Simulation summary

crystal & symmetry & theory & result \\
\hline
Mg5Zn6Al & Immm & DFT (r2SCAN) & bare plasma frequency ωpl 7.87 eV; √⟨v_F²⟩ 11.7 ×10⁵ m/s; ρ0λ product 9.66 ×10⁻¹⁶ Ω m²; minimum plasma energy ħω_p 7.85 eV; highest plasma frequency ωp in any direction 7.88 eV; resistivity–mean free path product along the best axis 9.58 ×10⁻¹⁶ Ω m² \\
dhcp yttrium & P6_3/mmc & DFT (r2SCAN) & bare plasma frequency ωpl 2.38 eV; √⟨v_F²⟩ 2.33 ×10⁵ m/s; ρ0λ product 21.5 ×10⁻¹⁶ Ω m²; minimum plasma energy ħω_p 1.79 eV; highest plasma frequency ωp in any direction 2.63 eV; resistivity–mean free path product along the best axis 18.3 ×10⁻¹⁶ Ω m² \\
YCu6Ga6 intermetallic & Immm & DFT (r2SCAN) & bare plasma frequency ωpl 5.56 eV; √⟨v_F²⟩ 8.90 ×10⁵ m/s; ρ0λ product 14.5 ×10⁻¹⁶ Ω m²; minimum plasma energy ħω_p 5.16 eV; highest plasma frequency ωp in any direction 6.19 eV; resistivity–mean free path product along the best axis 11.6 ×10⁻¹⁶ Ω m² \\
ZrTi6Sb6 (zirconium titanium antimonide) & P6/mmm & DFT (r2SCAN) & bare plasma frequency ωpl 2.81 eV; √⟨v_F²⟩ 3.88 ×10⁵ m/s; ρ0λ product 26.1 ×10⁻¹⁶ Ω m²; minimum plasma energy ħω_p 2.71 eV; highest plasma frequency ωp in any direction 2.99 eV; resistivity–mean free path product along the best axis 26.0 ×10⁻¹⁶ Ω m² \\
Mg3Ni intermetallic & Pnma & DFT (r2SCAN) & bare plasma frequency ωpl 4.73 eV; √⟨v_F²⟩ 5.79 ×10⁵ m/s; ρ0λ product 13.7 ×10⁻¹⁶ Ω m²; minimum plasma energy ħω_p 4.09 eV; highest plasma frequency ωp in any direction 5.07 eV; resistivity–mean free path product along the best axis 11.9 ×10⁻¹⁶ Ω m² \\
TiRh4Zn2Si (titanium rhodium zinc silicide) & P4/mmm & DFT (r2SCAN) & bare plasma frequency ωpl 3.90 eV; √⟨v_F²⟩ 5.89 ×10⁵ m/s; ρ0λ product 20.0 ×10⁻¹⁶ Ω m²; minimum plasma energy ħω_p 3.64 eV; highest plasma frequency ωp in any direction 4.37 eV; resistivity–mean free path product along the best axis 15.4 ×10⁻¹⁶ Ω m² \\
Y4Au3Ge & Pmm2 & DFT (r2SCAN) & bare plasma frequency ωpl 2.97 eV; √⟨v_F²⟩ 4.07 ×10⁵ m/s; ρ0λ product 25.0 ×10⁻¹⁶ Ω m²; minimum plasma energy ħω_p 1.18 eV; highest plasma frequency ωp in any direction 4.15 eV; resistivity–mean free path product along the best axis 12.4 ×10⁻¹⁶ Ω m² \\
NbCuGe2 & P4/nmm & DFT (r2SCAN) & bare plasma frequency ωpl 1.88 eV; √⟨v_F²⟩ 2.75 ×10⁵ m/s; ρ0λ product 45.6 ×10⁻¹⁶ Ω m²; minimum plasma energy ħω_p 1.76 eV; highest plasma frequency ωp in any direction 1.93 eV; resistivity–mean free path product along the best axis 42.1 ×10⁻¹⁶ Ω m² \\
Sr2MgPd4Zn3 & P-4m2 & DFT (r2SCAN) & bare plasma frequency ωpl 4.21 eV; √⟨v_F²⟩ 6.17 ×10⁵ m/s; ρ0λ product 19.0 ×10⁻¹⁶ Ω m²; minimum plasma energy ħω_p 3.84 eV; highest plasma frequency ωp in any direction 4.38 eV; resistivity–mean free path product along the best axis 17.8 ×10⁻¹⁶ Ω m² \\
Cu3As & I-43d & DFT (r2SCAN) & bare plasma frequency ωpl 2.17 eV; √⟨v_F²⟩ 3.47 ×10⁵ m/s; ρ0λ product 40.3 ×10⁻¹⁶ Ω m² \\
NiPtAu2Sn6 & P21/c & DFT (r2SCAN) & bare plasma frequency ωpl 3.58 eV; √⟨v_F²⟩ 5.60 ×10⁵ m/s; ρ0λ product 23.2 ×10⁻¹⁶ Ω m²; minimum plasma energy ħω_p 3.28 eV; highest plasma frequency ωp in any direction 3.81 eV; resistivity–mean free path product along the best axis 20.6 ×10⁻¹⁶ Ω m² \\
Tb3Ir2Ge3 (terbium iridium germanide) & Cmcm & DFT (r2SCAN) & bare plasma frequency ωpl 2.99 eV; √⟨v_F²⟩ 4.30 ×10⁵ m/s; ρ0λ product 25.4 ×10⁻¹⁶ Ω m²; minimum plasma energy ħω_p 2.37 eV; highest plasma frequency ωp in any direction 3.95 eV; resistivity–mean free path product along the best axis 16.8 ×10⁻¹⁶ Ω m² \\
Y6NiRh5 intermetallic & Cmmm & DFT (r2SCAN) & bare plasma frequency ωpl 3.86 eV; √⟨v_F²⟩ 4.91 ×10⁵ m/s; ρ0λ product 18.7 ×10⁻¹⁶ Ω m²; minimum plasma energy ħω_p 3.50 eV; highest plasma frequency ωp in any direction 4.10 eV; resistivity–mean free path product along the best axis 17.6 ×10⁻¹⁶ Ω m² \\
ScAu8Ga2 intermetallic & P-1 & DFT (r2SCAN) & bare plasma frequency ωpl 4.33 eV; √⟨v_F²⟩ 6.47 ×10⁵ m/s; ρ0λ product 18.3 ×10⁻¹⁶ Ω m²; minimum plasma energy ħω_p 3.49 eV; highest plasma frequency ωp in any direction 5.03 eV; resistivity–mean free path product along the best axis 14.1 ×10⁻¹⁶ Ω m² \\
Ta4Nb2Ga3C3 & C2/c & DFT (r2SCAN) & bare plasma frequency ωpl 4.44 eV; √⟨v_F²⟩ 5.27 ×10⁵ m/s; ρ0λ product 14.4 ×10⁻¹⁶ Ω m²; minimum plasma energy ħω_p 2.49 eV; highest plasma frequency ωp in any direction 5.14 eV; resistivity–mean free path product along the best axis 11.1 ×10⁻¹⁶ Ω m² \\
Ca3Y3MgSe8 & R-3m & r²SCAN+rVV10 & bare plasma frequency ωpl 2.53 eV; √⟨v_F²⟩ 5.51 ×10⁵ m/s; ρ0λ product 42.6 ×10⁻¹⁶ Ω m²; minimum plasma energy ħω_p 2.42 eV; highest plasma frequency ωp in any direction 2.58 eV; resistivity–mean free path product along the best axis 41.6 ×10⁻¹⁶ Ω m² \\
MgPdSi2 & P21/m & DFT (r2SCAN) & bare plasma frequency ωpl 5.40 eV; √⟨v_F²⟩ 9.09 ×10⁵ m/s; ρ0λ product 15.7 ×10⁻¹⁶ Ω m²; minimum plasma energy ħω_p 2.66 eV; highest plasma frequency ωp in any direction 6.44 eV; resistivity–mean free path product along the best axis 11.0 ×10⁻¹⁶ Ω m² \\
La2Pd4Ga3Al intermetallic & P-4m2 & DFT (r2SCAN) & bare plasma frequency ωpl 4.32 eV; √⟨v_F²⟩ 4.47 ×10⁵ m/s; ρ0λ product 12.8 ×10⁻¹⁶ Ω m²; minimum plasma energy ħω_p 2.92 eV; highest plasma frequency ωp in any direction 4.87 eV; resistivity–mean free path product along the best axis 9.89 ×10⁻¹⁶ Ω m² \\
Ba2AgZnN (barium silver zinc nitride) & P2_1/m & r²SCAN+rVV10 & bare plasma frequency ωpl 2.46 eV; √⟨v_F²⟩ 3.39 ×10⁵ m/s; ρ0λ product 31.0 ×10⁻¹⁶ Ω m²; minimum plasma energy ħω_p 1.48 eV; highest plasma frequency ωp in any direction 3.05 eV; resistivity–mean free path product along the best axis 24.4 ×10⁻¹⁶ Ω m² \\
Ca2PtSi3 (calcium platinum silicide) & Fmmm & DFT (r2SCAN) & bare plasma frequency ωpl 3.20 eV; √⟨v_F²⟩ 4.95 ×10⁵ m/s; ρ0λ product 25.0 ×10⁻¹⁶ Ω m²; minimum plasma energy ħω_p 2.16 eV; highest plasma frequency ωp in any direction 3.77 eV; resistivity–mean free path product along the best axis 18.4 ×10⁻¹⁶ Ω m² \\
SrMgAgIn2 & Imm2 & DFT (r2SCAN) & bare plasma frequency ωpl 5.28 eV; √⟨v_F²⟩ 7.56 ×10⁵ m/s; ρ0λ product 13.8 ×10⁻¹⁶ Ω m²; minimum plasma energy ħω_p 5.15 eV; highest plasma frequency ωp in any direction 5.40 eV; resistivity–mean free path product along the best axis 12.7 ×10⁻¹⁶ Ω m² \\
Mn6RuIr intermetallic & P4/m & DFT (r2SCAN) & bare plasma frequency ωpl 3.39 eV; √⟨v_F²⟩ 3.17 ×10⁵ m/s; ρ0λ product 14.7 ×10⁻¹⁶ Ω m²; minimum plasma energy ħω_p 3.32 eV; highest plasma frequency ωp in any direction 3.52 eV; resistivity–mean free path product along the best axis 13.7 ×10⁻¹⁶ Ω m² \\
SrMg4Pd intermetallic & Pmma & DFT (r2SCAN) & bare plasma frequency ωpl 4.68 eV; √⟨v_F²⟩ 6.31 ×10⁵ m/s; ρ0λ product 15.2 ×10⁻¹⁶ Ω m²; minimum plasma energy ħω_p 3.93 eV; highest plasma frequency ωp in any direction 5.12 eV; resistivity–mean free path product along the best axis 13.3 ×10⁻¹⁶ Ω m² \\
Sc3PtAuIn3 & P-6 & DFT (r2SCAN) & bare plasma frequency ωpl 4.12 eV; √⟨v_F²⟩ 5.05 ×10⁵ m/s; ρ0λ product 15.6 ×10⁻¹⁶ Ω m²; minimum plasma energy ħω_p 3.00 eV; highest plasma frequency ωp in any direction 5.73 eV; resistivity–mean free path product along the best axis 8.80 ×10⁻¹⁶ Ω m² \\